First-principles data

compound & space group & system & theory & remark & result \\
\hline
Cd$_2$S$_3$Te$_3$Zn$_4$ & P3m1 & indium incorporated on the cadmium sublattice (In$_{Cd}$) (next to 3 S and 1 Te), 1 in 8 & r²SCAN+rVV10 & doubtful: the moment doesn't fit the electron count, so bands are partly filled on this k-mesh & total spin moment per cell 0.778 μ_B; largest local magnetic moment (spin contribution) 0.138 μ_B \\
CaGa$_4$O$_7$ & C2/c & palladium incorporated on the gallium sublattice (Pd$_{Ga}$) (site 1 of 2), 12.5% Pd & HLE17 & - & total spin moment per cell 1 μ_B; largest local magnetic moment (spin contribution) 0.516 μ_B \\
orthorhombic CuGeO$_3$ & - & boron incorporated on the germanium sublattice (B$_{Ge}$), 1 in 8 & r²SCAN+rVV10 & not the ground state & total spin moment per cell 7 μ_B; largest local magnetic moment (spin contribution) 0.663 μ_B \\
F$_8$Ge$_2$Sn & C2/m & oxygen incorporated on the fluorine sublattice (O$_{F}$) (site 3 of 3), 1 in 24 & LDA & - & total spin moment per cell 1 μ_B; largest local magnetic moment (spin contribution) 0.480 μ_B \\
CrO$_8$RbS$_2$ & P-3 & selenium incorporated on the sulfur sublattice (Se$_{S}$), 1 in 6 & mBEEF & - & total spin moment per cell 9 μ_B; largest local magnetic moment (spin contribution) 2.896 μ_B \\
Ag3MnP2O8 & P-1 & neutral O interstitial, 42-atom cell & PBEsol+U & doubtful: the run may have ended in a false, metastable or unconverged electronic or spin state & total spin moment per cell 14 μ_B \\
macedonite (O$_3$PbTi) & - & rhenium incorporated on the lead sublattice (Re$_{Pb}$), 1 in 8 & r²SCAN & - & total spin moment per cell 3 μ_B \\
Br$_6$Ca$_2$Mn & P-31m & neutral calcium self-interstitial (Ca$_{i}$), 27-atom cell & LDA & - & total spin moment per cell 13 μ_B; largest local magnetic moment (spin contribution) 4.228 μ_B \\
Ge$_2$O$_6$TiZr & R3m & gallium incorporated on the germanium sublattice (Ga$_{Ge}$) (site 2 of 2), 1 in 6 & r²SCAN & doubtful: two programs disagree under PBEsol & total spin moment per cell 1.001 μ_B; largest local magnetic moment (spin contribution) 0.423 μ_B \\
Cd$_4$Se$_2$Te$_5$Zn$_3$ & R3m & neutral vacant cadmium site (Va$_{Cd}$) (next to 4 Te), 42-atom cell & r²SCAN & doubtful & total spin moment per cell 0.222 μ_B; largest local magnetic moment (spin contribution) 0.045 μ_B \\
Rb$_2$S$_4$Zn$_3$ & Ibam & antimony incorporated on the sulfur sublattice (Sb$_{S}$), 1 in 16 & LDA & - & total spin moment per cell 1 μ_B; largest local magnetic moment (spin contribution) 0.705 μ_B \\
As$_4$GaIn$_5$P$_2$ & P3m1 & silicon incorporated on the gallium sublattice (Si$_{Ga}$), 1 in 4 & HSE06 & doubtful & total spin moment per cell 0.000 μ_B; largest local magnetic moment (spin contribution) 0.000 μ_B \\
Th3P4-type Hf$_3$N$_4$ & - & cobalt incorporated on the hafnium sublattice (Co$_{Hf}$), 1 in 12 & GGA-PBEsol & doubtful & total spin moment per cell 0.178 μ_B; largest local magnetic moment (spin contribution) 0.072 μ_B \\
cubic CaF$_2$ & - & tantalum incorporated on the calcium sublattice (Ta$_{Ca}$), 1 in 8 & r²SCAN & - & total spin moment per cell 1.074 μ_B; largest local magnetic moment (spin contribution) 0.692 μ_B \\
Fr$_2$O$_4$TaTl & Imm2 & neutral vacant tantalum site (Va$_{Ta}$), 32-atom cell & r²SCAN+D3(BJ)-ATM & - & total spin moment per cell 5 μ_B; largest local magnetic moment (spin contribution) 1.452 μ_B \\
ReO3-type O$_3$W & - & iridium incorporated on the tungsten sublattice (Ir$_{W}$), 1 in 8 & r²SCAN+rVV10 & doubtful: the moment doesn't fit the electron count, so bands are partly filled on this k-mesh & total spin moment per cell 2.333 μ_B; largest local magnetic moment (spin contribution) 0.874 μ_B \\
InN$_7$Sc$_4$Y$_2$ & R-3m & cadmium incorporated on the scandium sublattice (Cd$_{Sc}$) (site 2 of 2), 1 in 12 & TM & doubtful & total spin moment per cell 0.363 μ_B; largest local magnetic moment (spin contribution) 0.026 μ_B \\
GaInSSe & C2/m & germanium incorporated on the gallium sublattice (Ge$_{Ga}$), 1 in 6 & rVV10 & doubtful: the moment doesn't fit the electron count, so bands are partly filled on this k-mesh & total spin moment per cell 0.778 μ_B; largest local magnetic moment (spin contribution) 0.129 μ_B \\
Ba$_2$CuO$_6$U & I4/m & sulfur incorporated on the oxygen sublattice (S$_{O}$) (4-fold site), 1 in 18 & r²SCAN & doubtful & total spin moment per cell 3 μ_B \\
Ag$_2$Ga$_2$PoSe$_3$ & C2 & arsenic incorporated on the selenium sublattice (As$_{Se}$) (site 1 of 2), 1 in 12 & GGA-PBEsol & doubtful & total spin moment per cell 0.236 μ_B; largest local magnetic moment (spin contribution) 0.051 μ_B \\
Co$_2$Mn$_3$O$_8$ & C2/m & neutral vacant manganese site (Va$_{Mn}$) (site 1 of 2), 26-atom cell & r²SCAN+rVV10 & - & total spin moment per cell 1 μ_B; largest local magnetic moment (spin contribution) 2.847 μ_B \\
Mg2MnO3 & C2/m & In substituting for Mg, 1 in 8 & GGA-PBEsol & doubtful & total spin moment per cell 0.026 μ_B; largest local magnetic moment (spin contribution) 3.954 μ_B \\
AlGaSSe & P-3m1 & neutral vacant gallium site (Va$_{Ga}$), 32-atom cell & rVV10 & doubtful & total spin moment per cell 0.337 μ_B; largest local magnetic moment (spin contribution) 0.031 μ_B \\
MnAlSi & Pnma & neutral Al vacancy, 24-atom cell & TASK & doubtful: the moment doesn't fit the electron count, so bands are partly filled on this k-mesh & total spin moment per cell 13.22 μ_B; largest local magnetic moment (spin contribution) 2.446 μ_B \\